hilgardite-1A (Ca₂B₅O₉Cl·H₂O) was studied in r²SCAN, where its density equals 2.68 g/cm³, its energy above competing phases equals -3 meV/atom and its cohesive energy equals 6.05 eV/atom. When it is measured, the density is 2.71 g/cm³ (hilgardite, triclinic, single crystal). Within r²SCAN, trigonal Sn₂InMg₂Sr [P3̄m1, #164] is found to have a volume of 27.4 Å³/atom. Within HSE06 + spin-orbit coupling, In0.8125Al0.1875As0.4375P0.5625/In0.5625Ga0.4375As on InP(001) is found to have an electron barrier from the first layer into the second of -0.373 eV, a hole barrier from the first layer into the second of -0.325 eV, a computed first layer's gap of 1.300 eV and a computed second layer's gap of 0.601 eV. tetragonal CuMoTi₂ [P4/mmm, #123] was studied in r²SCAN (remark: metallic, and in good metals electrons carry most of the heat), where its electronic thermal conductivity by Wiedemann Franz at 300 K equals 23 W/(m K), its bulk over shear modulus equals 3.79, its longitudinal sound speed equals 5.40 km/s, its transverse sound speed equals 2.39 km/s, its mean sound speed equals 2.69 km/s, its Debye temperature equals 325 K and its minimum lattice thermal conductivity equals 0.93 W/(m K).